DFT results

Q: What does HSE06 give for Pt7Ni in Fm-3m (no spin)?
A: The near-Fermi-level density of states (DOS, window half-width ≈ 0.4 eV) is 1.257 states/eV per atom.

Q: What does HSE06 give for Ru on the Mn site in Cu2Sb-type MnAlGe in P4/nmm, #129 (1 out of 8)?
A: The near-Fermi-level density of states (DOS, window half-width ≈ 0.4 eV) is 0.292 states/eV per atom, the electron spin polarization in an energy window around EF is -20.78 %, the cell spin magnetic moment is 22.93 μB and the maximum spin magnetic moment on a single atom is 3.574 μB.

Task: estimate the LDA result for Br on the Te site in hexagonal Zr6VTe2 in P-62m, #189 (with 25% bromine).
Answer: near-Fermi-level density of states (DOS, window half-width ≈ 0.4 eV) 0.896 states/eV per atom

Q: What does r2SCAN give for Nb4Te4SeS in P2/m (2 + 2 superlattice)?
A: The near-Fermi-level density of states (DOS, window half-width ≈ 0.4 eV) is 0.349 states/eV per atom.